Simulation summary

- triclinic Hg₃Ge₃Si₅O₁₇ (space group P1): r2SCAN formation energy per atom -2.18 eV/atom
- rhombohedral Lu₂ZrB₆ (space group R3̄m): PBE formation energy per atom -0.80 eV/atom
- orthorhombic ErRe₂Si₂ (space group Pmmn): r2SCAN formation energy per atom -0.28 eV/atom
- tetragonal SrRh₂Ga₂ (space group I4/mmm): PBE formation energy per atom -0.68 eV/atom
- Pb3Hf2O7 (space group Fmm2): HSE06 formation energy per atom -2.26 eV/atom
- orthorhombic KNa₂AgO₂ (space group Pnnm): r2SCAN formation energy per atom -1.12 eV/atom
- chalcopyrite ZnSiP₂: LAK formation energy per atom -0.44 eV/atom [experimental value: formation enthalpy = -123.9 kJ/mol]
- LaTiNbO6 (space group Cc): r2SCAN formation energy per atom -3.38 eV/atom
- CsTaSeF4 (space group Ama2): r2SCAN+rVV10 formation energy per atom -2.90 eV/atom
- tetragonal Ba₂CuWO₆ (space group I4/mmm): r2SCAN formation energy per atom -2.50 eV/atom
- rhombohedral Li₂CrSe₂Br (space group R3̄m): r2SCAN+rVV10 formation energy per atom -1.32 eV/atom
- tetragonal Pt₄CdInSi (space group P4/mmm): PBEsol formation energy per atom -0.51 eV/atom
- trigonal Lu₂C₃Cl₂ (space group P3̄m1): r2SCAN+D4 formation energy per atom -1.20 eV/atom
- triclinic CoN₂O₂F₄ (space group P1̄): r2SCAN+U+rVV10 formation energy per atom -1.10 eV/atom
- gamma-CuI (space group F4̄3m): r2SCAN+rVV10 formation energy per atom -0.17 eV/atom [experimental value: formation enthalpy = -67.8 kJ/mol (marshite, 298 K)]
- orthorhombic V₃O₂F₄ (space group Pmn2₁): r2SCAN+rVV10 formation energy per atom -3.03 eV/atom